Formula; Symmetry; Theory; Result
B8MgTi3; P6/mmm; PET-OMAD-S (machine-learned potential); cell volume V (Z = 1) 103.0 Å³
CrN2Zr; P4/mmm; r2SCAN; "unit cell volume 43.59 Å³; number of formula units Z 1"